Within r2SCAN meta-GGA, TiPtCu2 (space group Pmmn) is found to have an E_f of -0.49 eV atom⁻¹.
Sc2Au3P4 (space group P21/c, No. 14) was studied in r²SCAN+rVV10, where its E_f equals -0.71 eV atom⁻¹.
HfTi2Ni2Pd2As4 (space group Pm, No. 6) was studied in r2SCAN meta-GGA, where its E_f equals -0.75 eV atom⁻¹.
MgZnC (space group P4/mmm, No. 123) ((2,2) superlattice) was studied in TM, where its E_f equals 0.44 eV atom⁻¹.
Within r²SCAN+rVV10, Cu2AuF8 (space group C2/m, No. 12) is found to have an E_f of -1.40 eV atom⁻¹.
C14H28CuN2O12S2 (space group P-1, No. 2) was studied in r²SCAN+rVV10, where its E_f equals -0.57 eV atom⁻¹.
Hf2GeSb (space group P63/mmc, No. 194) was studied in r2SCAN meta-GGA, where its E_f equals -0.70 eV atom⁻¹.
Within r2SCAN meta-GGA, TiTa2C2 (space group C2/c, No. 15) is found to have an E_f of -0.73 eV atom⁻¹.
GaGe3Cl7 (space group C2/m) was studied in r²SCAN+rVV10, where its E_f equals -0.81 eV atom⁻¹.
ScIBr2 (space group C2/m) was studied in r²SCAN+rVV10, where its E_f equals -1.78 eV atom⁻¹.
PtSi2P2 (space group C2/c, No. 15) was studied in r2SCAN meta-GGA, where its E_f equals -0.37 eV atom⁻¹.
Within LAK, Ge2TeSe6 (space group P-31m, No. 162) (remark: doubtful: it includes the strain energy of another functional's geometry) is found to have an E_f of 0.02 eV atom⁻¹.
RbReO3S (space group P21/c, No. 14) was studied in r2SCAN meta-GGA, where its E_f equals -1.69 eV atom⁻¹.
Within HSE06 hybrid DFT, Ir4ZnGa3 (space group R-3m, No. 166) is found to have an E_f of -0.58 eV atom⁻¹.
CeTe3 (space group Cmcm) was studied in r²SCAN+D3, where its E_f equals -1.18 eV atom⁻¹.
Within r2SCAN meta-GGA, Ca6V2N6H (space group R-3) is found to have an E_f of -1.24 eV atom⁻¹.
In6BP4As3 (space group R3m, No. 160) was studied in r2SCAN meta-GGA, where its E_f equals -0.19 eV atom⁻¹.
Within r²SCAN+rVV10, Pt2CuSn4 (space group R-3m) is found to have an E_f of -0.38 eV atom⁻¹.
Ba2ZrO3 (space group Immm, No. 71) was studied in r2SCAN meta-GGA, where its E_f equals -2.88 eV atom⁻¹.
Th3S3H3IBr2 (space group Cm, No. 8) was studied in rVV10, where its E_f equals -1.63 eV atom⁻¹.
Within r2SCAN meta-GGA, TaCo5 (space group Cmmm, No. 65) is found to have an E_f of -0.01 eV atom⁻¹.
Within r2SCAN meta-GGA, MnZn2Ge (space group P4/mmm, No. 123) is found to have an E_f of -0.04 eV atom⁻¹.
Within r2SCAN meta-GGA, Cu2BeBr4 (space group I-42m) is found to have an E_f of -0.69 eV atom⁻¹.
rock-salt ytterbium arsenide was studied in vdW-DF2, where its E_f equals -1.12 eV atom⁻¹. In experiments on it, the formation enthalpy is -61.8 kcal/mol (NaCl structure).
TaNiPtCu (space group I-4m2, No. 119) was studied in r2SCAN meta-GGA, where its E_f equals -0.42 eV atom⁻¹.
Within DFT-LDA, zinc orthovanadate (space group Cmce, No. 64) (remark: doubtful: it includes the strain energy of another functional's geometry) is found to have an E_f of -2.22 eV atom⁻¹.
Within RPA@r²SCAN, W3Ru2 (space group R-3m, No. 166) is found to have an E_f of 0.29 eV atom⁻¹.
Within r²SCAN+rVV10, C13H7ClN2O2 (space group P-1, No. 2) is found to have an E_f of -0.13 eV atom⁻¹.
AgTaSe3 (space group Cmcm, No. 63) was studied in HSE06 hybrid DFT, where its E_f equals -0.64 eV atom⁻¹.
Within r2SCAN meta-GGA, Mg7Ga2 (space group P-31m, No. 162) is found to have an E_f of -0.02 eV atom⁻¹.
Within r2SCAN meta-GGA, Sc4BiSb3 (space group Pm-3m, No. 221) is found to have an E_f of -1.05 eV atom⁻¹.
A random alloy of Ta1−xAux (x = 0.75) (space group Im-3m, No. 229) was studied in r2SCAN meta-GGA (remark: The cell didn't keep the structure that is given, since its atoms lie 0.41 Å (rms) from their sites and it was strained by 12%, so its values are those of a distorted form), where its E_f equals 0.02 eV atom⁻¹.